Calculated properties

Al3InAs4 [#156] by AM05 => volume of the conventional unit cell 194.0 Å³, number of formula units Z 1
Al2GaN3 [#186] by DFT (PBEsol) => volume of the conventional unit cell (12 atoms) 129.2 Å³
Pd8BiAs2 [P-1] by r2SCAN meta-GGA => volume of the conventional unit cell 178.4 Å³, number of formula units Z 1
TlBa3InO5Cl2 [I4mm] by r2SCAN meta-GGA => volume of the conventional unit cell 469.2 Å³, number of formula units Z 2
GaInZnTe2S2 [#1] by PET-MAD-S 1.6 (machine-learned potential) => volume of the conventional unit cell 190.5 Å³, number of formula units Z 1, volume per atom 27.22 Å³
magnesite (magnesium carbonate) by r2SCAN meta-GGA => volume of the conventional unit cell (hexagonal axes) 276.6 Å³, number of formula units Z 6, volume per atom 9.220 Å³
NbY [#8] by DFT (PBE) => volume of the conventional unit cell (Z = 6) 295.2 Å³, volume per atom 24.60 Å³
Al2Rh2La [#139] by r2SCAN meta-GGA => volume of the conventional unit cell 379.0 Å³, number of formula units Z 4, volume per atom 18.95 Å³
Rb2AuH [R-3m] by HSE06 hybrid DFT => volume of the conventional unit cell (hexagonal axes) 429.6 Å³, number of atoms in the cell 12
Ga2Cd2Y [#139] by r2SCAN meta-GGA => volume of the conventional unit cell 216.8 Å³, number of atoms in the cell 10
Ni3CuRhTa [#160] by r2SCAN meta-GGA => volume of the conventional unit cell (hexagonal axes, Z = 3) 217.3 Å³
HgCd3S4 [#160] by DFT-LDA => volume of the conventional unit cell (hexagonal axes, 24 atoms) 582.0 Å³, volume per atom 24.25 Å³
LiCu2Ge [Fm-3m] by r²SCAN-L => volume of the conventional unit cell 201.8 Å³, number of atoms in the cell 16, volume per atom 12.61 Å³
tetragonal AgTmTe2 by HSEsol => volume of the conventional unit cell 222.4 Å³, number of formula units Z 2
InZrHf2 [#123] by HSE06 hybrid DFT => volume of the conventional unit cell 90.72 Å³, number of formula units Z 1, volume per atom 22.68 Å³
iron disilicide (FeSi2) [#225] by DFT (PBEsol) => volume of the conventional unit cell (Z = 4) 152.5 Å³, volume per atom 12.71 Å³
ZnPt6Mn [#123] by r2SCAN meta-GGA => volume of the conventional unit cell 119.0 Å³, number of formula units Z 1
Ga4AsP3 [#121] by HSE06 hybrid DFT => volume of the conventional unit cell 336.0 Å³, number of atoms in the cell 16, volume per atom 21.00 Å³
Mo6C5 [#12] by r2SCAN meta-GGA => volume of the conventional unit cell 250.2 Å³, number of formula units Z 2
Ta5Zr2 [#139] by MACE-MPA-0 (machine-learned potential) => volume of the conventional unit cell (14 atoms) 274.0 Å³
ZnB4Sn [Pmmm] by PET-MAD-S 1.6 (machine-learned potential) (remark: doubtful: it relaxed to a cell whose proportions differ from the given one's by over 8%) => volume of the conventional unit cell 65.67 Å³, number of formula units Z 1, volume per atom 10.95 Å³
Al5GaSb6 [#25] by r2SCAN meta-GGA => volume of the conventional unit cell (12 atoms) 352.4 Å³, volume per atom 29.37 Å³
NbTaGe [#156] by DFT (PBE) => volume of the conventional unit cell 55.32 Å³, number of formula units Z 1
zinc-blende SiGe [#216] by DFT (PBE) => volume of the conventional unit cell 175.2 Å³, number of atoms in the cell 8, volume per atom 21.91 Å³
TiHfSr2O6 [#87] by MACE-MPA-0 (machine-learned potential) => volume of the conventional unit cell 261.7 Å³, number of formula units Z 2, volume per atom 13.08 Å³
ZnRb2Cs2As2 [#166] by r²SCAN+rVV10 => volume of the conventional unit cell (hexagonal axes, 21 atoms) 888.7 Å³
AuAgY2Sr2Se6 [#38] by r2SCAN meta-GGA => volume of the conventional unit cell (24 atoms) 615.6 Å³
Sr2Rh5B4 [Fmmm] by r2SCAN meta-GGA => volume of the conventional unit cell 627.9 Å³, number of atoms in the cell 44
Ti3MoSi2 [Fmm2] by HSE06 hybrid DFT => volume of the conventional unit cell 357.2 Å³, number of formula units Z 4
Sn4As [#166] by optB86b-vdW => volume of the conventional unit cell (hexagonal axes, Z = 3) 406.4 Å³, volume per atom 27.09 Å³
CuSc2Mg [#123] by MACE-MPA-0 (machine-learned potential) => volume of the conventional unit cell 81.67 Å³, number of formula units Z 1
B6O [R-3m] by r2SCAN meta-GGA => volume of the conventional unit cell (hexagonal axes, Z = 6) 306.9 Å³, volume per atom 7.308 Å³